DFT results

Formula	Space group	Case	Functional	Remark	Result
NaY(IO$_{3}$)$_{4}$	Cc	-	DFT-HSE06	-	calculated E$_{gap}$ 4.61 eV
ordered MgSe$_{0.5}$S$_{0.5}$	R$\bar{3}$m	-	DFT-HSE06	-	minimum vertical separation between the two lowest conduction bands near the CBM (HSE06, up to 5 eV) 0.89 eV; limited conduction-band DOS effective mass from HSE06 1.32 m_0
Mg$_{2}$AsN$_{3}$	Cmc2$_{1}$	Cu$_\text{i}$	r2SCAN, against HSE06's band edges	-	depth of the donor charge transition level from the CBM 0.84 eV; acceptor ionization energy 3.26 eV; deepest defect level measured from the nearest band edge 0.84 eV
(1 0 1) K$_{2}$SrP$_{4}$O$_{12}$ surface	I$\bar{4}$	-	DFT-r2SCAN	may be polar	surface energy per unit area 0.49 J/m^2
Ba$_{5}$YSe$_{6}$	C2/m	-	r2SCAN+rVV10	-	plasma frequency 2.27 eV; rms electron group velocity at E$_{F}$ 5.32 ×10⁵ m/s; λ × ρ$_{0}$ 52.2 ×10⁻¹⁶ Ω m²; lowest plasma frequency ω$_{p}$ 2.07 eV; largest principal plasma frequency 2.61 eV; figure of merit ρλ along the optimal transport axis 40.9 ×10⁻¹⁶ Ω m²
TaZnAl2	I4/mmm	-	SevenNet-l3i5 (machine-learned potential)	-	cell volume per atom 15.6 A^3/atom
LaSiBO$_{5}$	P3$_{1}$	P$_\text{Si}$	r2SCAN with HSE06 band edges	-	(1+/1−) CTL above the VBM 4.80 eV; (1+/1−) CTL below the CBM 2.38 eV; (1−/3−) CTL above the VBM 5.82 eV; (1−/3−) CTL below the CBM 1.36 eV
Er$_{2}$HfS$_{5}$	Pnma	Mg$_\text{Er}$	r2SCAN with HSE06 band edges	further charges may be stable	number of unpaired electrons outside 4f shells in charge state 0 1; number of unpaired electrons outside 4f shells in charge state -1 0.00